Simulation summary

compound; symmetry; system; method; remark; result
SnCr₂K₂O₆; C2/m; -; r2SCAN+U; -; "electron density of states mass 2.7 m_e; effective density of conduction states at 300 K 1.1e+20 per cm³; distance to the next conduction band of its spin 0.00 eV; hole mass 13 m_e; hole density of states mass 15 m_e; effective density of valence states at 300 K 1.5e+21 per cm³"
AgHgC₂O₆; C2/c; -; r²SCAN; -; "mean Bader basin volume (Ag) 16.6 Å³; mean Bader basin volume (Hg) 18.6 Å³; mean Bader basin volume (C) 3.2 Å³; mean Bader basin volume (O) 13.3 Å³"
NiLi₂N; P6/mmm; double counting: fixed, bands: r2scan, kelvin: 600; r2SCAN+DMFT at 600 K with a fixed double counting; -; magnetic ions' share of the states at the poorer edge of the gap by DMFT, taken as 0 if there is no gap or a wide band sets it 0.00 %
Hf3V3C2N4; P3m1; -; N12; -; density of states within about 0.4 eV of the Fermi level 0.540 states/eV per atom
SnZnBaSb₂; Cmc2₁; -; r2SCAN+rVV10; -; "elastic constant (C11) 75.4 GPa; elastic constant (C12) 41.3 GPa; elastic constant (C13) 28.0 GPa; elastic constant (C22) 65.6 GPa; elastic constant (C23) 12.5 GPa; elastic constant (C33) 49.4 GPa"
L10 PtPd; -; -; r²SCAN; -; "field gradient Vzz (Pd) 1.48 ×10²¹ V/m²; field gradient's asymmetry (Pd) 0.00; quadrupole coupling size (Pd) 23.6 MHz; highest NQR line (Pd) 7.08 MHz"
C₃H₅ClN₂O; P2₁/c; -; r2SCAN+rVV10; -; hole mass (harmonic mean over directions) 3.523 m_e
RaSr5O6; C2/m; -; r²SCAN; -; "energy above hull 33 meV/atom; cohesive energy 5.16 eV/atom; density 5.78 g/cm³; formation energy with spin-orbit coupling -2.869 eV/atom"
Tb2SiCl2; P-3m1; Si vacancy, in the growth that favours it most; r2SCAN+rVV10 with HSE06 band edges; further charges may be stable; "formation energy with Fermi level at valence band top (charge +4) 1.21 eV; formation energy with Fermi level at valence band top (charge +3) 0.47 eV; formation energy with Fermi level at valence band top (charge +2) 0.35 eV; formation energy with Fermi level at valence band top (charge +1) 0.51 eV; formation energy with Fermi level at valence band top (charge 0) 0.69 eV"
Tb2Pd2In; P4/mbm; -; r²SCAN; -; "unscreened plasma energy of free electrons 3.85 eV; least unscreened plasma energy over polarisations 3.55 eV; lowest plasmon 12.71 eV; plasmonic quality −ε1/ε2 at 633 nm 0.12; sunlight absorbed by an opaque piece 41 %; daylight through a 10 nm film 32 %"
Co₃TiP₄O₁₆; Pm; -; r2SCAN+U; -; "gap slope with pressure -9.4 meV/GPa; calculated gap slope with log volume 0.60 eV; calculated least direct gap slope with log volume 0.13 eV; log moment slope with log volume 0.04; hydrostatic bulk modulus 63.7 GPa"
Nb₂TaB₆; P6/mmm; -; r²SCAN; -; "absorption of a small sphere in water (400 to 700 nm) 20 μm²/μm³; absorption of a small sphere in water (700 to 1350 nm) 2.7 μm²/μm³"
Pt₆Sr₂SiP; R3̄m; -; r²SCAN; -; "plasma frequency 3.68 eV; rms Fermi velocity 5.47 ×10⁵ m/s; resistivity times mean free path 21.6 ×10⁻¹⁶ Ω m²; lowest plasma frequency 2.40 eV; highest plasma frequency 4.17 eV; resistivity times mean free path along best axis 17.0 ×10⁻¹⁶ Ω m²"
CrPO₄·H₂O; C2/c; -; HSE06; -; sizes of the largest moments within atomic spheres (Cr) 2.42 μB
BaZnGa2; R-3m; -; r²SCAN; -; "wavelength (dip in reflectance) 470 nm; reflectance (dip in reflectance) 45 %"
Pt₂MoSe₆; C2/m; -; rev-vdW-DF2; -; "density of states within about 0.2 eV of the Fermi level 0.390 states/eV per atom; spin polarisation near the Fermi level 41.79 %; largest spin moment on one atom 1.335 μB"
BiNb₂Ta₃; Cmmm; -; WC; -; volume 18.8 Å³ per atom
ordered ZnTe₀.₈S₀.₂; Imm2; -; r²SCAN; -; "refractive indices for light polarised (along a) 2.735; refractive indices for light polarised (along b) 2.742; refractive indices for light polarised (along c) 2.726"
Au₂Mg₂Ca₃P₄; P3̄m1; -; r²SCAN; -; "mean Bader basin volume (Ca) 13.7 Å³; mean Bader basin volume (Mg) 6.5 Å³; mean Bader basin volume (Au) 25.1 Å³; mean Bader basin volume (P) 32.2 Å³"
interfacial Na_i in GaP/Si(001); -; 1.69×10¹⁴ atoms/cm²; r²SCAN; -; "energy relative to the main interface site (as an interstitial, in the interior of Si) -0.02 eV; energy relative to the main interface site (as an interstitial, in the interface) 0.00 eV; energy relative to the main interface site (as an interstitial, in the interior of GaP) 0.19 eV"
cubic cuprous nitride; -; -; r²SCAN; -; magnetic moment 0.00 μB per atom
CsCo2PuCl8; R32; -; r2SCAN+U; -; "field gradient Vzz (Cs) 5.57 ×10²¹ V/m²; field gradient's asymmetry (Cs) 0.00; quadrupole coupling size (Cs) 0.462 MHz; highest NQR line (Cs) 0.099 MHz; field gradient Vzz (Co) 0.82 ×10²¹ V/m²; field gradient's asymmetry (Co) 0.00"
PdGdKO₃; C2/m; T/K = 300; r²SCAN; -; "median speed (heat carriers along the worst direction) 1.6 km/s; median lifetime (heat carriers along the worst direction) 13 ps"
PdBaP; P6₃/mmc; (112̄0) surface, 6.2 Å thick film; HISS+SOC; doubtful: it includes the strain energy of another functional's geometry; surface energy 0.84 J/m²